Within r2SCAN, ScPd6In2 in P-62m is found to have a cell volume V (9 atoms) of 149.8 Å³.

IrO2 in #205 was studied in LDA, where its cell volume V equals 112.4 Å³, its number of atoms in the cell equals 12 and its volume per atom equals 9.370 Å³.

Within PBEsol, Ga5N2PSb2 in R3m is found to have a cell volume V (hexagonal axes, 30 atoms) of 581.9 Å³ and a volume per atom of 19.40 Å³.

Within PBE, LaYSc2O6 in Pmn21 is found to have a cell volume V of 260.6 Å³ and a number of formula units Z of 2.

Within r2SCAN, HgAg in #187 is found to have a cell volume V (2 atoms) of 39.88 Å³.

AlBSb2 in #187 was studied in PBE+D3(BJ), where its cell volume V (16 atoms) equals 354.0 Å³.

Within r2SCAN, IrEu2H5 in #107 is found to have a cell volume V of 210.4 Å³ and a number of formula units Z of 2.

MgK2GeSe3S in #8 was studied in MS-B86bl, where its cell volume V (16 atoms) equals 455.5 Å³ and its volume per atom equals 28.47 Å³.

Within PBEsol, Cr3Sr2O5 in #65 is found to have a cell volume V of 270.2 Å³ and a number of atoms in the cell of 20.

Within EAM (force field), TaAu2Cu in P4mm is found to have a cell volume V of 63.33 Å³ and a number of atoms in the cell of 4.

MnW4 in #87 was studied in r2SCAN, where its cell volume V (Z = 2) equals 153.5 Å³.

YbPtSb in F-43m was studied in HISS, where its cell volume V (12 atoms) equals 288.6 Å³.

Within PET-OMat-S (machine-learned potential), VNbO4 in P-4m2 is found to have a cell volume V of 62.71 Å³, a number of atoms in the cell of 6 and a volume per atom of 10.45 Å³.

Within HSE06, Re2CrMgLi2B6P12 in #36 is found to have a cell volume V (Z = 4) of 1272 Å³.

Within r2SCAN, chalcopyrite-type LiPN2 is found to have a cell volume V of 148.5 Å³ and a number of formula units Z of 4.

Within r2SCAN, BiAgLi2Br6 in #146 is found to have a cell volume V (hexagonal axes) of 827.1 Å³ and a number of atoms in the cell of 30.

C26H16O2 in #14 was studied in HSE06+D3(BJ) (remark: doubtful: the cell isn't fully relaxed), where its cell volume V (Z = 2) equals 859.0 Å³.

In3PAsSb in #8 was studied in PBEsol, where its cell volume V (Z = 2) equals 350.3 Å³.

Within Stillinger-Weber (force field), Zn3Hg2Te2SSe2 in #8 is found to have a cell volume V of 522.7 Å³ and a number of atoms in the cell of 20.

Within PBE, AlMoN in #129 is found to have a cell volume V (Z = 2) of 74.42 Å³ and a volume per atom of 12.40 Å³.

Within r2SCAN, Bi2Sr3Te3 in #25 is found to have a cell volume V of 299.3 Å³ and a number of atoms in the cell of 8.

Within r2SCAN, HgCu2SiSeS2Te in #8 is found to have a cell volume V of 354.9 Å³ and a number of formula units Z of 2.

Within PBE, Li13Si3 in P2/m is found to have a cell volume V (Z = 1) of 245.1 Å³.

Al3LiNaSbTe4 in #44 was studied in r2SCAN+rVV10, where its cell volume V (Z = 2) equals 622.4 Å³.

IrLaSi in #14 was studied in r2SCAN, where its cell volume V (Z = 4) equals 261.2 Å³.

Al3BP4 in #8 was studied in PET-OMat-S (machine-learned potential), where its cell volume V (16 atoms) equals 295.1 Å³ and its volume per atom equals 18.44 Å³.

Cu4I3Br in #215 was studied in r2SCAN+rVV10, where its cell volume V equals 204.9 Å³ and its number of atoms in the cell equals 8.

WSTe in #160 was studied in r2SCAN+D3(BJ)-ATM, where its cell volume V (hexagonal axes, 9 atoms) equals 194.7 Å³.

Within r2SCAN, GaCuLa in #12 is found to have a cell volume V (12 atoms) of 258.6 Å³ and a volume per atom of 21.55 Å³.

Within rVV10, CoAsO4 in #12 is found to have a cell volume V (Z = 2) of 128.3 Å³.

Within rev-vdW-DF2, ReNbS2Se2 in #187 is found to have a cell volume V of 115.3 Å³, a number of atoms in the cell of 6 and a volume per atom of 19.22 Å³.

Within WC, Hg3ZnSe4 in P3m1 is found to have a cell volume V of 221.1 Å³ and a number of formula units Z of 1.